{"compound": "melt-quenched amorphous Si-O-N (N/(N+O) = 0.51)", "method": "r²SCAN+rVV10", "remark": "a learned potential made the glass", "high-frequency dielectric constant": 3.15, "εs": 6.27}
{"compound": "ZrH₂P₂O₆", "space_group": "P3̄", "system": "mobile holes (h⁺)", "method": "HSE06 + SOC", "Seebeck coefficient at 900 K and a carrier concentration of 1e+18 cm⁻³ [uV/K]": 773, "Seebeck coefficient at 900 K and a carrier concentration of 1e+19 cm⁻³ [uV/K]": 575, "Seebeck coefficient at 900 K and a carrier concentration of 1e+20 cm⁻³ [uV/K]": 377, "Seebeck coefficient at 900 K and a carrier concentration of 1e+21 cm⁻³ [uV/K]": 182}
{"compound": "Li₂KI₃", "space_group": "P4̄m2", "method": "r²SCAN+rVV10", "average QTAIM atomic volume of K [Å³]": 23.4, "average QTAIM atomic volume of Li [Å³]": 4.1, "average QTAIM atomic volume of I [Å³]": 57.4}
{"compound": "Zn₂Ni₃Mo", "space_group": "P4/mmm", "method": "DFT (r2SCAN)", "density of states within about 0.2 eV of the Fermi energy [states/eV per atom]": 0.538}
{"compound": "In₂Cu₂Se₃S", "space_group": "C2", "system": "under 4 GPa pressure", "method": "SevenNet-l3i5 (machine-learned potential)", "lowest q = 0 optical phonon frequency ν_opt (minus sign if imaginary) [1/cm]": 44.03}
{"compound": "melt-quenched amorphous HfO (atomic ratio Hf:O = 33.3:66.7)", "system": "interstitial Ru, average over sites, Fermi level at the valence band maximum (VBM), relative to hcp Ru metal", "method": "DFT (r2SCAN)", "remark": "the same calculation in HSE06 failed its lab check; a learned potential made the glass", "E_form for charge state +4 [eV]": -3.41, "E_form for charge state +3 [eV]": -2.67, "E_form for charge state +2 [eV]": -1.27, "E_form for charge state +1 [eV]": 1.12, "E_form for charge state 0 [eV]": 3.75}
{"compound": "InRb₂P", "space_group": "Amm2", "method": "r²SCAN+rVV10", "electric field gradient Vzz at In [×10²¹ V/m²]": 31.5, "asymmetry parameter η of the In EFG tensor": 0.30, "abs(CQ) for In [MHz]": 589, "highest In NQR frequency [MHz]": 97.4, "electric field gradient Vzz at P [×10²¹ V/m²]": -1.73, "asymmetry parameter η of the P EFG tensor": 0.25}
{"compound": "Ni2Sb2Te5", "space_group": "Cm", "method": "r²SCAN+rVV10", "E_f [eV per atom]": -0.16}
{"compound": "Cmcm TiSi2(010) on I41/a BaWO4(001)", "method": "r²SCAN+rVV10 with HSE06 band edges", "remark": "this method failed a lab check: a barrier's change between two metals on one substrate", "electron injection barrier [eV]": 1.51, "hole injection barrier [eV]": 4.71}
{"compound": "AlIn₄PSb₄", "space_group": "R3m", "method": "DFT-PBEsol", "E_f [eV per atom]": -0.06}
{"compound": "Nb₄Tl₅Se₈", "space_group": "R3m", "method": "r²SCAN+rVV10", "E_f [eV per atom]": -0.78}
{"compound": "TiCaTeO₆", "space_group": "P312", "system": "Sb atom occupying a Te lattice site", "method": "r²SCAN with HSE06 band edges", "remark": "further charges may be stable", "ZPL of the conduction-band-to-defect transition (initial charge state 0) [eV]": 2.92, "relaxation energy for electron capture in charge state 0 [eV]": 1.30, "⟨ħω⟩ (e⁻ capture, initial q = 0) [meV]": 55, "lower limit on the Huang–Rhys factor for electron capture by a center of charge 0": 23.8, "classical electron capture barrier ΔEb (initial charge 0) [eV]": 0.50, "peak photon energy emitted if electron capture by the 0 charge state is radiative [eV]": 1.62}
{"compound": "aluminium cyclohexaphosphate (AlP₃O₉)", "method": "DFT (r2SCAN)", "Al root mean square displacement (1D RMSD) at 298 K [angstrom]": 0.071, "P root mean square displacement (1D RMSD) at 298 K [angstrom]": 0.073, "O root mean square displacement (1D RMSD) at 298 K [angstrom]": 0.099}
{"compound": "NiCl₃", "space_group": "P312", "method": "r²SCAN+U+rVV10 shifted to the HSE06 gap", "calculated absorption edge offset above Eg [eV]": 0.12, "optical absorption edge at 10 μm⁻¹ (direct transitions only) [eV]": 2.06, "direct optical absorption coefficient α at λ = 589 nm [per μm]": 8.3, "η_max of an ideal 0.5 μm thick solar cell (direct transitions only) [%]": 23.8}
{"compound": "Hg₂SiO₄", "space_group": "Fddd", "method": "r²SCAN+rVV10", "Hg 5d orbital occupancy per atom": 9.8, "centre of gravity of the occupied Hg 5d states with respect to the top of the valence band [eV]": -5.06, "Si 3p orbital occupancy per atom": 0.9, "centre of gravity of the occupied Si 3p states with respect to the top of the valence band [eV]": -4.26, "O 2p orbital occupancy per atom": 5.2, "centre of gravity of the occupied O 2p states with respect to the top of the valence band [eV]": -2.90}
{"compound": "delta-Ni₂Al₃", "system": "Si atom occupying a Ni lattice site, site fraction 1/18", "method": "PET-OMat-S (machine-learned potential)", "ΔE_sub [eV]": 1.63}
{"compound": "a-HfO₂/Hf₃Sn interface", "method": "r²SCAN with HSE06 band edges", "remark": "a learned potential made the glass; doubtful", "hole injection barrier [eV]": 4.337}
{"compound": "AlInZr₂", "space_group": "P4/mmm", "system": "(100) biaxial strain, ε = +0.5%", "method": "hybrid DFT (HSE06)", "remark": "without LO-TO splitting", "maximum zone-center phonon frequency (no LO-TO splitting) [1/cm]": 300}
{"compound": "C₁₅H₁₆ClNO₂S", "space_group": "P1̄", "method": "r²SCAN+rVV10", "E_f [eV per atom]": -0.16}
{"compound": "Al₄Ni₃Ru", "space_group": "Cmmm", "system": "Cu atom occupying a Ru lattice site, site fraction 1/4", "method": "DFT (r2SCAN)", "density of states within about 0.4 eV of the Fermi energy [states/eV per atom]": 0.427}
{"compound": "TaTi₂O₆", "space_group": "C2/m", "method": "r²SCAN+U", "B/G": 1.80, "longitudinal wave speed cL [km/s]": 8.18, "shear sound velocity [km/s]": 4.62, "average acoustic velocity [km/s]": 5.14, "Debye characteristic temperature [K]": 695, "minimum lattice contribution to the thermal conductivity [W m-1 K-1]": 2.0}
{"compound": "ZnZrHf₂N", "space_group": "Cmcm", "method": "DFT (r2SCAN)", "resistivity–mean free path product along the worst axis [×10⁻¹⁶ Ω m²]": 27.4}
{"compound": "NbScBiO₆", "space_group": "P4₂nm", "method": "DFT (r2SCAN)", "electric field gradient Vzz at Bi [×10²¹ V/m²]": 10.5, "asymmetry parameter η of the Bi EFG tensor": 0.81, "abs(CQ) for Bi [MHz]": 108, "highest Bi NQR frequency [MHz]": 16.9, "electric field gradient Vzz at Sc [×10²¹ V/m²]": 2.55, "asymmetry parameter η of the Sc EFG tensor": 0.36}
{"compound": "CdXeF₁₀B₂", "space_group": "P2₁/c", "method": "r²SCAN+rVV10", "average QTAIM atomic volume of Cd [Å³]": 13.2, "average QTAIM atomic volume of B [Å³]": 1.0, "average QTAIM atomic volume of Xe [Å³]": 32.4, "average QTAIM atomic volume of F [Å³]": 14.1}